Simulation summary

## RhCoBaGe$_2$(0 0 1) slab (space group I$\bar{4}$m2), outermost layer half a layer of Ba, subsurface Ge
r2SCAN results
work function: 1.4 eV

## cubic perovskite strontium ferrate(IV), (2 1 0) surface plane, outermost layer half a layer of SrO, subsurface FeO$_2$
r2SCAN results
work function: 4.2 eV

## Al$_2$InPd$_3$Y$_3$(0 1 0) slab (space group Amm2), outermost layer Pd, subsurface Y
r2SCAN results
work function: 3.5 eV

## Mn$_3$BSb(3 1 0) slab (space group Pm$\bar{3}$m)
r2SCAN results
work function: 4.1 eV